Simulation summary

crystal & symmetry & functional & ratio of absorption cross-section to particle volume for a small sphere suspended in water at wavelengths of 400 to 700 nm [μm²/μm³] & ratio of absorption cross-section to particle volume for a small sphere suspended in water at wavelengths of 700 to 1350 nm [μm²/μm³] \\
\hline
Ca3ZnAl3 & No. 12 & r2SCAN & 23 & 5.7 \\
CoIr & Pmmn & r2SCAN & 8.5 & 2.7 \\
CsAmS2 & No. 166 & r2SCAN+rVV10 & 7.1 & 1.7 \\
Y6Ir5Zn & No. 71 & r2SCAN & 24 & 4.7 \\
Ca2ZnN & No. 63 & r2SCAN & 26 & 10 \\
Sr3Ni2Si3 & Cmcm & r2SCAN & 24 & 9.0 \\
Nb3VMo8 & No. 71 & r2SCAN & 10 & 3.8 \\
Zr4PdZn & No. 97 & r2SCAN & 17 & 4.0 \\
CaNi4Cu & No. 216 & r2SCAN & 18 & 4.8 \\
Ti4CoZn & No. 123 & r2SCAN & 13 & 4.1 \\
CaHf4Pd5 & No. 123 & r2SCAN & 32 & 5.2 \\
Y3Sc4Pd4 & No. 71 & r2SCAN & 23 & 6.1 \\
TiNb2Pd8 & No. 12 & r2SCAN & 9.2 & 3.8 \\
AuSc4Se2S & No. 10 & r2SCAN & 30 & 9.2 \\
Mg6RhAu2 & No. 164 & r2SCAN & 16 & 4.4 \\
NbRhPd2 & P4/mmm & r2SCAN & 6.6 & 1.9 \\